Simulation summary

Au(001) on β-gallia-structured Ga2O3(010); r2SCAN+rVV10 with HSE06 band edges; ΦBn 1.83 eV; vs measured: Au on Ga2O3 (β): Schottky barrier for electrons 1.71 eV (1.1e+17 carriers per cm³, n-type, e-beam evaporated contact, ideality factor 1.09, inhomogeneous barrier, I-V)
Cs2TaCl6 (#225); r2SCAN+rVV10 and HSE06; static relative permittivity 5.3
Sr3P3N7 (#13); r2SCAN meta-GGA; average Sr Bader charge 1.56 e; average P Bader charge 3.57 e; average N Bader charge -2.20 e
MgTi4N5 (#12); r2SCAN meta-GGA; volume per atom 9.5 Å³ per atom
Sr2DyCu2GaO7 (#46); r2SCAN meta-GGA; E(VB) − E(VB−1) in the spin channel of the valence-band maximum 0.00 eV
Cs2NiO2 (#139); r2SCAN+U+rVV10; mean on-site interatomic force constant (IFC) for Cs 36 N/m; mean on-site interatomic force constant (IFC) for Ni 335 N/m; mean on-site interatomic force constant (IFC) for O 176 N/m
NiMnTeS (R3m); r2SCAN+rVV10; slope of ln(magnetic moment) vs. ln(volume) 0.51; bulk modulus (K) 31.7 GPa
Ca2TiSnSi2O10 (#2), Cr incorporated on the Sn sublattice (Cr(Sn)); HSE06 hybrid DFT; transition level ε(0/1+) measured from the VBM 1.45 eV; transition level ε(0/1+) measured down from the CBM 3.59 eV; transition level ε(1-/0) measured from the VBM 2.21 eV; transition level ε(1-/0) measured down from the CBM 2.84 eV
Ca2In (#189); DFT-LDA (remark: doubtful); DOS within ~0.2 eV of EF 0.643 states/eV per atom
Fr2TlBiCl6 (P21/c); r2SCAN+rVV10; Tl 6s PDOS per atom integrated over occupied states 1.9; VBM-referenced center of mass of the occupied Tl 6s partial DOS -3.75 eV; Tl 6p PDOS per atom integrated over occupied states 0.8; Bi 6s PDOS per atom integrated over occupied states 2.0; VBM-referenced center of mass of the occupied Bi 6s partial DOS -9.87 eV; Bi 6p PDOS per atom integrated over occupied states 1.9
TiFeIrGa (F-43m), (110) surface, 8.4 Å film; r2SCAN meta-GGA (remark: doubtful); surface energy 2.14 J/m2
KNbSe2 (#194); G0W0 from r2SCAN, with spin-orbit coupling where it matters, averaged at 300 K, over all directions; mean effective mass of conduction electrons from one-shot GW 0.68 m_0